Computed values

Within MACE-MPA-0 (machine-learned potential), SnGeO4 (P21/c) is found to have a unit cell volume of 122.2 Å³, a number of formula units Z of 2 and a volume per atom of 10.18 Å³.

Within rev-vdW-DF2, Na2ZrS3 (C2/m) is found to have a unit cell volume of 503.0 Å³ and a number of formula units Z of 4.

FeCo2Ni2 (C2/m) was studied in MACE-MPA-0 (machine-learned potential), where its unit cell volume equals 111.3 Å³, its number of atoms in the cell equals 10 and its volume per atom equals 11.13 Å³.

Al<sub>2</sub>MgSSe<sub>3</sub> (Cm) was studied in DFT (LDA), where its unit cell volume (Z = 2) equals 326.0 Å³.

MoO<sub>2</sub>Sn (C2/m) was studied in DFT-r2SCAN, where its unit cell volume equals 117.2 Å³ and its number of atoms in the cell equals 8.

Within DFT-r2SCAN, Y6RuIn2 (Pmm2) is found to have a unit cell volume (Z = 2) of 501.5 Å³ and a volume per atom of 27.86 Å³.

Ca<sub>7</sub>K<sub>2</sub> (Cmcm) was studied in r2SCAN+rVV10, where its unit cell volume equals 3599 Å³ and its number of atoms in the cell equals 72.

Ge3As4 (P-43m) was studied in DFT-r2SCAN, where its unit cell volume (Z = 1) equals 163.1 Å³.

A15 Cr3Pt (Pm-3n) was studied in MS0, where its unit cell volume (Z = 2) equals 97.22 Å³.

Within DFT-r2SCAN, AuCs<sub>2</sub>H<sub>6</sub>Sc (Cm) is found to have a unit cell volume of 448.2 Å³ and a number of formula units Z of 2.

RbCa2Cl5 (Immm) was studied in mBEEF, where its unit cell volume (Z = 2) equals 452.2 Å³.

Within MACE-MPA-0+D3(BJ) (machine-learned potential), mercury sulfide (C2) is found to have a unit cell volume of 286.9 Å³ and a number of formula units Z of 6.

CsF<sub>7</sub>V<sub>2</sub> (Cmcm) was studied in r2SCAN+rVV10, where its unit cell volume (Z = 4) equals 622.8 Å³.

Within DFT-HSE06, Cs<sub>2</sub>SbTl (Imm2) is found to have a unit cell volume (8 atoms) of 373.1 Å³.

Within DFT-r2SCAN, B<sub>4</sub>GeO<sub>14</sub>SiSr<sub>4</sub> (P1) is found to have a unit cell volume of 287.0 Å³ and a number of formula units Z of 1.

Within DFT-PBEsol, O<sub>4</sub>PtTi (I4<sub>1</sub>md) is found to have a unit cell volume (24 atoms) of 255.0 Å³.